Computed values

NiCuZn₅ (P4/mmm, No. 123) | r2SCAN | absorption cross section per unit volume of a small sphere in water from 400 to 700 nm: 19 μm²/μm³ | absorption cross section per unit volume of a small sphere in water from 700 to 1350 nm: 2.0 μm²/μm³
FeWCl5 (C2/c) | HSE06 | largest magnitude of the magnetisation integrated over one Fe-centred atomic sphere: 3.57 μ_B | largest magnitude of the magnetisation integrated over one W-centred atomic sphere: 1.80 μ_B
KLiMn₅Cu₂As₅ (P4/nmm, No. 129), double counting: fixed, kelvin: 600 | r2SCAN+DMFT at 600 K with a fixed double counting, paramagnetic | DMFT-calculated electronic gap of the paramagnet: 0.0 eV | maximum persistent local magnetic moment along one axis in the paramagnetic state (DMFT): 3.79 μ_B | maximum DMFT instantaneous local moment √⟨m_z²⟩: 3.91 μ_B
BaCdO₂ (Pnma, No. 62), T = 300 K | r2SCAN | median heat-carrier MFP: 22 nm | median heat-carrier speed: 2.2 km/s | median phonon scattering time for heat-carrying modes: 9.1 ps
Ca3Cu2Sn3 (C2/m) | r2SCAN | perceptual lightness L*: 78 | redness (a*): 6 | b*: 3 | chroma C*: 7
C₁₅H₁₂O₂S (P-1, No. 2) | r2SCAN + spin-orbit coupling | valence-band spin-splitting energy: 0.00 meV | k-linear spin-splitting coefficient of the valence band: 0.00 eV Å | SOC-induced conduction-band spin splitting: 0.00 meV | k-linear conduction-band spin-splitting coefficient: 0.00 eV Å
Mg₃PtAu₂Ga₃ (P-62m, No. 189) | r2SCAN | plasma energy ħω_p: 5.46 eV | root-mean-square Fermi velocity: 7.37 ×10⁵ m/s | λ × ρ_0: 13.8 ×10⁻¹⁶ Ω m² | min. plasma freq.: 5.41 eV | Drude plasma energy (maximum over directions): 5.49 eV | ρ × λ (best axis): 12.8 ×10⁻¹⁶ Ω m²
MgZnSeS (P1, No. 1), +2.4% (001) biaxial strain | PBEsol | lowest optical phonon frequency at Γ (imaginary shown as negative): 59.13 cm⁻¹ | average ε_∞: 5.924 | directionally averaged long-wavelength refractive index: 2.434
Pb₂IrBiO₆ (R-3, No. 148) | HSE06 | E_f: -0.80 eV per atom
AgMg₂InSe₄ (I-42m, No. 121), hydrogen in an interstitial position (Hᵢ) | r2SCAN+rVV10 with HSE06 band edges | ZPL position for hole capture by a center of charge -1: 1.23 eV | E_rel (h⁺ capture at q = -1): 0.74 eV | mean phonon energy ħω for hole capture at q = -1: 8 meV | lower bound on the HR factor for hole capture at charge -1: 87.8 | classical activation energy for non-radiative capture of a hole by the defect with charge -1: 0.08 eV | peak photon energy emitted if hole capture by the -1 charge state is radiative: 0.49 eV
Zn₃SbI₃ (Pm, No. 6) | r2SCAN+rVV10 | ΔE(VB1–VB2): 0.54 eV
C₁₄H₁₀O₄S₂ (C2/c, No. 15) | r2SCAN+rVV10 | ΔE(VB1–VB2): 0.00 eV
Fr₂KCrH₆ (Fm-3m, No. 225) | r2SCAN | energy above the ground-state hull: 0.0 meV atom⁻¹ | D_calc: 4.87 g/cm^3 | formation enthalpy with spin-orbit coupling: -0.268 eV per atom
tetragonal YOF (P4/nmm) | PBEsol | lowest optical phonon frequency at Γ (imaginary shown as negative): 131.2 cm⁻¹ | average ε_∞: 3.454 | directionally averaged long-wavelength refractive index: 1.858 | signed birefringence (n_ε − n_ω): -0.132 [measured: refractive index 1.682 (tetragonal, at 589 nm, least principal value)]
K₂CoBr₂F₂ (C2/m, No. 12) | r2SCAN+U | net spin moment: 0.43 μB/atom
Fm-3m PtSn2(111) on P-6m2 NbN(10-11) | r2SCAN+rVV10 | work of interfacial separation: 2.67 J m⁻² | shortest interatomic distance across the interface: 2.74 Å | contact potential difference Φ(PtSn₂) − Φ(NbN): 0.638 eV
YbPdAuSi2 (I-4m2) | r2SCAN | width of the photon-energy range with hyperbolic dispersion: 0.00 eV | average interband dielectric loss factor ε″ over the 800–2500 nm band: 37
CdZn3Se4 (P-43m), holes | HSE06 + spin-orbit coupling | peak τ-scaled power factor σS²/τ at 300 K: 7.0 ×10¹⁰ W/(m K² s) | peak τ-scaled power factor σS²/τ at 600 K: 24 ×10¹⁰ W/(m K² s) | peak τ-scaled power factor σS²/τ at 900 K: 51 ×10¹⁰ W/(m K² s)
ordered Zr₀.₅Ti₀.₅ (Amm2, No. 38) | r2SCAN | R at λ = 450 nm: 59 % | R at λ = 550 nm: 59 % | R at λ = 633 nm: 59 % | R at λ = 650 nm: 60 %
BaAl₂As₂ (P2₁/c, No. 14), p-type transport | r2SCAN + spin-orbit coupling (remark: The undoped crystal's own electrons and holes change the coefficient by 10 μV/K or more up to 10¹⁸ per cm³ at 900 K, and the second set's often at heavier doping and lower temperature too. Those values hang on the gap, and on giving electrons and holes the same relaxation time. r2SCAN usually makes a gap too narrow. HSE06 gives these bands a gap of 1.51 eV) | Seebeck coefficient (1e+18 cm⁻³ doping, 600 K): 640 μV/K | Seebeck coefficient (1e+19 cm⁻³ doping, 600 K): 442 μV/K | Seebeck coefficient (1e+20 cm⁻³ doping, 600 K): 248 μV/K | Seebeck coefficient (1e+21 cm⁻³ doping, 600 K): 83 μV/K
NiAl₂S₄ (R-3m, No. 166) | r2SCAN+rVV10 shifted to the HSE06 gap | long-wavelength limit of the optical refractive index n_∞: 2.40 | high-frequency dielectric constant: 5.75 | refractive index at 589 nm: 2.58 | optical birefringence (λ → ∞): 0.044 | optical anisotropy Δn (589 nm): 0.122 | energy at which direct absorption first reaches 1 per micrometre: 2.51 eV
Pd₄AgHg₃(113) (P4/mmm, No. 123) | r2SCAN | surface energy: 1.08 J m⁻²
La₂₁Mn₈C₁₂Bi₇(100) (Fm-3m, No. 225), outermost layer La₅Bi₅, subsurface 2 C | r2SCAN | WF: 3.19 eV
LuNiP (P6₃/mmc, No. 194) | r2SCAN | compression modulus: 140 GPa